When ScRhPdAl in F4̄3m, #216 is calculated with DFT-r2SCAN, the energy above the ground-state hull is 46 meV atom⁻¹, the cohesive energy is 5.31 eV atom⁻¹, the density of states at the Fermi level is 0.58 per eV per atom, the unenhanced Sommerfeld coefficient γ is 5.48 mJ/(mol K²) and the density is 7.60 g cm⁻³.
We ran r²SCAN+rVV10 on Ba4AlBi4 in P42/nmc and found that its energy above the ground-state hull is 43 meV atom⁻¹, its cohesive energy is 3.51 eV atom⁻¹, its density of states at the Fermi level is 0.60 per eV per atom, its unenhanced Sommerfeld coefficient γ is 12.60 mJ/(mol K²), its density is 6.30 g cm⁻³ and its ΔHf (incl. SOC) is -0.987 eV atom⁻¹.